[r2SCAN] MnPd5Pt6 (Immm): elastic constant (C11) = 277 GPa, elastic constant (C12) = 179 GPa, elastic constant (C13) = 204 GPa, elastic constant (C22) = 273 GPa, elastic constant (C23) = 180 GPa, elastic constant (C33) = 281 GPa
[r²SCAN+U] monoclinic FeGa2(PO4)3 (C2): elastic constant (C11) = 56.0 GPa, elastic constant (C12) = 18.3 GPa, elastic constant (C13) = 23.3 GPa, elastic constant (C22) = 60.9 GPa, elastic constant (C23) = 18.7 GPa, elastic constant (C33) = 91.8 GPa
[r²SCAN+rVV10] monoclinic Bi(TeO3)I (P21/c): elastic constant (C11) = 37.7 GPa, elastic constant (C12) = 10.9 GPa, elastic constant (C13) = 20.7 GPa, elastic constant (C22) = 81.4 GPa, elastic constant (C23) = 15.1 GPa, elastic constant (C33) = 59.8 GPa
[r2SCAN] In4GaSn (P4/mmm) (remark: elastically unstable): elastic constant (C11) = 37.0 GPa, elastic constant (C12) = 50.3 GPa, elastic constant (C13) = 42.6 GPa, elastic constant (C33) = 59.3 GPa, elastic constant (C44) = -5.2 GPa, elastic constant (C66) = 19.9 GPa